We ran PET-OMat-S (machine-learned potential) on Sc2La2Ge2N (I4/mmm) and found that its K0 is 73 GPa.
We ran DFT-r2SCAN on Cd4Te3Se (P-43m) and found that its mean static relative permittivity εs is 10.5, its mean polar optical phonon energy is 22 meV and its mean energy of the phonon modes ⟨Eph⟩ is 13 meV.
When BeSiAsP (I212121) (wavelength: 940, thickness: 600, diameter: 5, bias: 1.2, gap: HSE06, bands: hse06) is calculated with HSE06, with r2SCAN's spin-orbit correction, the calculated absorber energy bandgap (Eg) in the photodiode is 1.46 eV.
When In2MgNaBr5 (Cmc2_1) is calculated with r2SCAN+rVV10, the average Bader volume of Na is 9.9 Å3, the average Bader volume of Mg is 6.2 Å3, the average Bader volume of In is 31.0 Å3 and the average Bader volume of Br is 38.7 Å3.
We ran SG4 on PtTiNb2S8 (P3m1) (at 4.5 GPa) and found that its electronic density of states near the Fermi level (within about 0.4 eV) is 0.382 states/eV per atom.
When BSi2As (I-42d) is calculated with DFT-r2SCAN (remark: doubtful: the gap is so narrow that the bands may be inverted), the electron band mass is 0.29 m_e.
When a (100) slab of GaBa3S4Br (Pnma) (terminated by Br over S, from the bulk band edges) is calculated with DFT-HSE06, the conduction band minimum below the vacuum level is 2.4 eV.
When CuPt2ScLa (I-4m2) is calculated with DFT-r2SCAN, the volume-specific absorption cross-section σ_abs/V of a small sphere in H₂O (400–700 nm) is 17 μm²/μm³ and the volume-specific absorption cross-section σ_abs/V of a small sphere in H₂O (700–1350 nm) is 7.4 μm²/μm³.
When IrLaB (P2_1/c) is calculated with DFT-r2SCAN, the rigidity modulus is 34 GPa and the elastic modulus (E) is 92 GPa.
When Al hopping between interstitial positions in Al8SbAs7 (F-43m) (ion charge: 3, path: the easiest) is calculated with HSE06 on a learned potential's paths, the migration energy ΔEm is 1.19 eV.
We ran r2SCAN+U on TlCu2ZrF8 (C2/m) and found that its Vzz(Zr) is -2.80 ×10²¹ V/m², its Zr-site field-gradient asymmetry parameter is 0.01, its size of the Zr NMR quadrupolar coupling CQ is 11.9 MHz and its highest pure quadrupole resonance frequency of zirconium is 3.57 MHz.
We ran DFT-r2SCAN on Nb7Pt (I4/mmm) and found that its electronic density of states near the Fermi level (within about 0.2 eV) is 0.737 states/eV per atom.
We ran DFT-r2SCAN on RuV3Zr2 (R-3m) and found that its μ_0M_s is 0.010 T and its spin polarisation at the Fermi level is -9 %.
When Mg5BaP4 (P-3m1) ([1-100] axis strained uniaxially by +0.75%) is calculated with MACE-MPA-0 (machine-learned potential), the mean atomic volume is 22 Å3/atom.
We ran DFT-r2SCAN on a (103) slab of Sn4ZnNa2Ge (I-42d) and found that its surface formation energy is 0.6 J/m2.
When L12 Rh3V is calculated with DFT-r2SCAN, the mean Bader charge on vanadium atoms is 1.29 e and the mean Bader charge on rhodium atoms is -0.43 e.
When a V_Si-P_Si pair in beta-Si3N4 is calculated with DFT-r2SCAN (remark: the host may rearrange around P_Si–v_Si(-1); the host may rearrange around P_Si–v_Si(-2); P_Si–v_Si can rearrange into a lower defect), the (2-/-) charge transition level above the VBM is 1.82 eV.
When an As_Si-As_Si pair in quartz (SiO2) (P3_221) is calculated with DFT-HSE06, the M_tot (q = +2) is 0 Bohr magnetons.
When C12H16Cl2CuN4O8 (P-1) is calculated with r2SCAN+rVV10, the energy above the convex hull is 565 meV/atom, the energy of cohesion is 4.30 eV per atom and the crystallographic density Dx is 1.97 g/cm^3.
We ran r2SCAN+rVV10 on GaBa2LiS4 (P2_1/m) and found that its number of electrons in occupied 5p states per Ba atom is 6.0, its occupied Ba 5p band centre relative to the VBM is -11.96 eV, its number of electrons in occupied 4s states per Ga atom is 0.9, its occupied Ga 4s band centre relative to the VBM is -7.63 eV, its number of electrons in occupied 4p states per Ga atom is 1.8 and its number of electrons in occupied 3p states per S atom is 5.2.
When Sn2AuPd3La2 (P3m1) is calculated with DFT-r2SCAN, the DOS(EF) is 0.56 per eV per atom.
We ran DFT-r2SCAN on CdNi4Th (F-43m) and found that its DOS(EF) is 0.40 per eV per atom.
We ran DFT-r2SCAN on IrNiLa (P-6m2) and found that its ε″ (interband, 3 eV) is 19 and its ε″ (interband, 5 eV) is 8.0.
We ran DFT-PBEsol on BaSrAg2Au2Sn2Se8 (P2) (+2% biaxial strain in the (001) plane) and found that its E_strain is 2.221 meV/atom and its mean in-plane stress σ∥ (positive = tensile) is 0.684 GPa.